hybrid DFT (HSE06) run on Y2Ge3N4O3, (100) film, about 8 Å thick (on the ordered crystal's own axes) finished: computed lowest direct band-gap energy E_dir = 1.928 eV
PBE0 run on tetragonal In₂BP₃ (I4̄m2, no. 119) finished: computed lowest direct band-gap energy E_dir = 1.771 eV
TM run on rhombohedral InLaS₂ (R3̄m, no. 166) finished: computed lowest direct band-gap energy E_dir = 1.816 eV
hybrid DFT (HSE06) run on hexagonal SnSSe (P6₃mc, no. 186) finished: computed lowest direct band-gap energy E_dir = 1.810 eV
hybrid DFT (HSE06) run on trigonal ScCuSe₂ (P3m1, no. 156) finished: computed lowest direct band-gap energy E_dir = 2.376 eV
hybrid DFT (HSE06) run on trigonal B₃P₂As (P3m1, no. 156) finished: computed lowest direct band-gap energy E_dir = 3.530 eV
HISS run on rhombohedral Al₄GaAsSb₄ (R3m, no. 160), +1.5% equibiaxial strain in (0001) finished: computed lowest direct band-gap energy E_dir = 0.642 eV, E_strained − E_unstrained = 5.248 meV per atom, average in-plane normal stress (+ tensile, − compressive) = 2.002 GPa
mTASK run on hexagonal ScSeH (P6̄m2, no. 187) finished: computed lowest direct band-gap energy E_dir = 1.906 eV
DFT-PBEsol run on rhombohedral Zn₂HgBe₂Se₅ (R3m, no. 160) finished: computed lowest direct band-gap energy E_dir = 0.610 eV
GW (G0W0@HSE06) run on orthorhombic HgMg₂STe₂ (Imm2, no. 44) finished: computed lowest direct band-gap energy E_dir = 2.236 eV
DFT (r2SCAN) run on alpha-B (R-3m), -0.75% uniaxial strain along [11-20] finished: computed lowest direct band-gap energy E_dir = 1.976 eV [expt.: B (amorphous): smallest direct gap 2.08 eV (298 K, onset of direct absorption, tentative assignment, 0.37 um film, optical absorption)]
B1WC run on chalcopyrite AlAgS₂, +2% equibiaxial strain in (100) finished: computed lowest direct band-gap energy E_dir = 2.980 eV [expt.: unstrained AlAgS2 (chalcopyrite, I-42d): band gap 3.13 eV]